[PET-OMAD-S (machine-learned potential)] tetragonal CaAuAs (P4/nmm, tetragonal) (remark: without LO-TO splitting): highest zone-center phonon frequency = 195 cm-1
[HSE] orthorhombic AlB₃P₂As₂ (Cmm2, orthorhombic), using the AlB₃P₂Sb₂ cell parameters (remark: without LO-TO splitting): highest zone-center phonon frequency = 618 cm-1
[HSE] Pb4Se2STe (Cm) (remark: without LO-TO splitting): highest zone-center phonon frequency = 170 cm-1
[PET-OMat-S (machine-learned potential)] orthorhombic CuSnBi (Fddd, orthorhombic) (remark: without LO-TO splitting): highest zone-center phonon frequency = 105 cm-1
[GGA-PBEsol] trigonal SrRh₂P₂ (P3₂21, trigonal) (remark: without LO-TO splitting): highest zone-center phonon frequency = 460 cm-1
[GGA-PBEsol] TiPbSe (P4/nmm) (remark: without LO-TO splitting): highest zone-center phonon frequency = 262 cm-1
[DFT-LDA] trigonal Ge₂As₂Te₅ (P3̄m1, trigonal), (101̄0) in-plane biaxial strain of -2.4% (remark: without LO-TO splitting): highest zone-center phonon frequency = 193 cm-1
[r²SCAN+rVV10] trigonal CaMn₈S₁₆ (P3̄m1, trigonal) (remark: without LO-TO splitting): highest zone-center phonon frequency = 379 cm-1
[GGA-PBEsol] chalcopyrite magnesium silicon arsenide, (001) in-plane biaxial strain of -1.5% (remark: without LO-TO splitting): highest zone-center phonon frequency = 389 cm-1
[SevenNet-0 (machine-learned potential)] orthorhombic Ca₂TiO₄ (Pbam, orthorhombic) (remark: without LO-TO splitting): highest zone-center phonon frequency = 656 cm-1
[r²SCAN+rVV10] rhombohedral Li₂Sr₂Ca₂Ge₂Te₄Se₃ (R3̄m, rhombohedral) (remark: without LO-TO splitting): highest zone-center phonon frequency = 335 cm-1
[PET-OMat-S (machine-learned potential)] trigonal SrBeSbH (P3m1, trigonal) (remark: without LO-TO splitting): highest zone-center phonon frequency = 1478 cm-1
[PET-OMat-S (machine-learned potential)] tetragonal Fe₃CoMnNi (P4mm, tetragonal) (remark: without LO-TO splitting): highest zone-center phonon frequency = 266 cm-1
[PET-OMAD-S+D3(BJ) (machine-learned potential)] rhombohedral Zn₃ScAlS₆ (R3m, rhombohedral) (remark: without LO-TO splitting): highest zone-center phonon frequency = 432 cm-1
[GGA-PBEsol] trigonal Sc₂HfIr₂ (P3̄m1, trigonal), [112̄0] axis strained uniaxially by +0.75% (remark: without LO-TO splitting): highest zone-center phonon frequency = 257 cm-1
[HSE] orthorhombic TaNbO₅ (Pnma, orthorhombic) (remark: without LO-TO splitting): highest zone-center phonon frequency = 1040 cm-1
[HSE] Nb5Cr (Cmmm) (remark: without LO-TO splitting): highest zone-center phonon frequency = 259 cm-1
[r²SCAN] orthorhombic zinc metasilicate (Pbca, orthorhombic) (remark: without LO-TO splitting): highest zone-center phonon frequency = 1114 cm-1
[GGA-PBEsol] orthorhombic Hf₂Zr₂CN₃ (Pmm2, orthorhombic) (remark: without LO-TO splitting): highest zone-center phonon frequency = 606 cm-1
[SOGGA] tetragonal In₄AsPSb₂ (I4̄, tetragonal) (remark: without LO-TO splitting): highest zone-center phonon frequency = 303 cm-1
[HSE] YIr (P63/mmc) (remark: doubtful: it relaxed to a cell whose proportions differ from the given one's by over 8%; without LO-TO splitting): highest zone-center phonon frequency = 196 cm-1
[r²SCAN] tetragonal iron thiogallate (I4̄, tetragonal) (remark: has imaginary modes; without LO-TO splitting): highest zone-center phonon frequency = 355 cm-1
[SevenNet-l3i5 (machine-learned potential)] tetragonal HfAu₂ (I4/mmm, tetragonal), under an applied pressure of 9 GPa (remark: without LO-TO splitting): highest zone-center phonon frequency = 146 cm-1
[GFN1-xTB (tight binding)] rhombohedral In₃Al₂P₂As₃ (R3m, rhombohedral) (remark: without LO-TO splitting): highest zone-center phonon frequency = 397 cm-1